Q: What does r²SCAN give for K2VO2F3 (Pnma)?
A: The electron density of states mass is 11 m_e, the effective density of conduction states at 300 K is 9.6e+20 per cm³, the distance to the next conduction band is 0.00 eV, the hole mass is 5.1 m_e, the hole density of states mass is 7.5 m_e and the effective density of valence states at 300 K is 5.1e+20 per cm³.

Q: What does r²SCAN give for Li4Ti3S8 (R-3m)?
A: The hole mass (in the ab plane) is 0.32 m_e and the hole mass (along c) is 10 m_e.

Task: estimate the GGA-PBEsol result for AgIn (Pm-3m).
Answer: density of states within about 0.2 eV of the Fermi level 0.392 states/eV per atom, mean Fermi velocity 11.75 10⁵ m/s and energy relative to the P4mm structure 21.58 meV/atom

Q: What does r2SCAN+U+rVV10 give for Na3In3VCl8 (R-3m)?
A: The formation energy is -1.49 eV per atom.

Task: estimate the r²SCAN result for Zr2Co2Al (Cmmm).
Answer: Neel temperature 396 K, mean field temperature 502 K, magnon bandwidth 659 meV and fastest magnon speed 190 km/s

Q: What does optB88-vdW give for TaNbVW9 (Imm2)?
A: The density of states within about 0.4 eV of the Fermi level is 0.445 states/eV per atom.

Task: estimate the r²SCAN result for Sc6HfZr5 (C2/m).
Answer: nearest neighbours (Sc–Sc) 3.18 Å, nearest neighbours (Hf–Zr) 3.19 Å and nearest neighbours (Zr–Zr) 3.19 Å

Q: What does r²SCAN give for Laves phase U2Fe3Ge (P63/mmc)?
A: The density is 12.67 g/cm³, the energy above competing phases is 11 meV/atom, the cohesive energy is 4.95 eV/atom and the states at Fermi level is 1.07 per eV per atom.

Task: estimate the r²SCAN result for MgHgP2O7 (P-1).
Answer: distance to the next valence band 0.14 eV

Task: estimate the HSE result for MgMn4O8 (Imm2).
Answer: theoretical band gap 2.12 eV

Task: estimate the r²SCAN result for CuSn4 (P4/mmm).
Answer: shear modulus 13.8 GPa, Young's modulus 38.5 GPa, Poisson ratio 0.39, density 7.19 g/cm³, hydrostatic bulk modulus 60.1 GPa and universal anisotropy index 3.6

Task: estimate the the RPA on formation and cohesion (on r2SCAN's orbitals) result for ε-Ag3Sn (Pmmn).
Answer: cohesive energy by the RPA 2.91 eV per atom

Task: estimate the r2SCAN + SOC result for BiPtSbO6 (P-31c).
Answer: undoped conductivity over relaxation time (900 K) 0.00062 ×10¹⁸ per Ω m s

Q: What does r²SCAN give for SnRuTe (P21/c)?
A: The volume is 21.9 Å³ per atom.

Q: What does r²SCAN give for ScW2Al4 (I4/mmm)?
A: The resistivity times mean free path along worst axis is 26.7 ×10⁻¹⁶ Ω m².

Task: estimate the r²SCAN result for Hf3MnAl3Si2 (P-62m).
Answer: electrons per atom (filled shells, Hf 5d) 3.2, band centre from the Fermi level (filled shells, Hf 5d) -2.87 eV, electrons per atom (filled shells, Mn 3d) 6.1, band centre from the Fermi level (filled shells, Mn 3d) -1.90 eV, electrons per atom (filled shells, Al 3p) 2.3 and band centre from the Fermi level (filled shells, Al 3p) -4.19 eV

Q: What does HSE give for L10 PtPd?
A: The density of states within about 0.2 eV of the Fermi level is 1.141 states/eV per atom and the mean Fermi velocity is 4.635 10⁵ m/s.

Q: What does r²SCAN give for LiDyS2 (R-3m)?
A: The isochoric specific heat at 298 K is 0.395 J/(g K).

Task: estimate the r2SCAN+rVV10 result for C24H28LiN8PrS4 (I-4).
Answer: electron density of states mass 6.7 m_e, effective density of conduction states at 300 K 4.3e+20 per cm³, distance to the next conduction band 0.24 eV, hole mass 6.5 m_e, hole density of states mass 7.8 m_e and effective density of valence states at 300 K 5.5e+20 per cm³

Q: What does r²SCAN give for K3Sr2SbO6 (C2/m)?
A: The electron mass (at 6° from [101]) is 0.43 m_e, the electron mass (at 3° from [10−1]) is 0.45 m_e and the electron mass (along b) is 0.46 m_e.

Task: estimate the r2SCAN+U result for CaFe2O2(AsO4)2 (C2/m).
Answer: electrons per atom (filled shells, O 2p) 5.0 and band centre from the valence band top (filled shells, O 2p) -2.69 eV

Q: What does r²SCAN give for ordered Mg0.25Zn0.75 (R-3m)?
A: The permittivity at 633 nm (ε1) is -24 and the permittivity at 633 nm (ε2) is 30.

Q: What does r2SCAN+rVV10 give for Mg2CrMn3S8 (R-3m)?
A: The density of states within about 0.4 eV of the Fermi level is 0.341 states/eV per atom, the spin polarisation near the Fermi level is 99.95 % and the largest spin moment on one atom is 3.946 μB.

Q: What does r²SCAN give for CaBr2·2H2O (C2/m)?
A: The r2SCAN gap without the coupling is 5.32 eV.

Q: What does r2SCAN+rVV10 with HSE06 band edges give for P63/mmc Ti(10-11) on P-4m2 AlInP2(100) [zincblende (110)] (remark: this method failed a lab check: a barrier's change between two metals on one substrate)?
A: The electron barrier is 1.31 eV and the hole barrier is 0.88 eV.

Task: estimate the r²SCAN result for Sc6Mg2ON (Fm-3m).
Answer: unscreened plasma energy of free electrons 2.17 eV, lowest plasmon 12.86 eV, sunlight absorbed by an opaque piece 52 %, daylight through a 10 nm film 29 % and mean interband ε2 from 800 to 2500 nm 22

Q: What does r2SCAN + SOC give for V6PdGe (Pm-3)?
A: The orbital moments (spins along [111], V) is -0.013 μB and the orbital moments (spins along [2 −1 −1], V) is -0.012 μB.

Q: What does HSE give for Cs7NbBi2Sb2 (Pmn21)?
A: The theoretical least direct gap is 1.30 eV.

Q: What does r2SCAN+rVV10 give for HgZn3TeSe3 (R3m)?
A: The bulk modulus is 60 GPa.

Q: What does r²SCAN give for Ti4CrIn3 (P4/mmm)?
A: The mean interband ε2 from 800 to 2500 nm is 29.

Q: What does HSE06 + SOC give for holes in chalcopyrite MgGeP2?
A: The highest power factor over relaxation time (300 K) is 12 ×10¹⁰ W/(m K² s), the highest power factor over relaxation time (600 K) is 39 ×10¹⁰ W/(m K² s) and the highest power factor over relaxation time (900 K) is 63 ×10¹⁰ W/(m K² s).

Q: What does HSE give for a KCaBe2(BO3)2F(11-20) slab (P-31c) (top layer O, then O and O, from the bulk band edges)?
A: The surface electron affinity is 1.55 eV.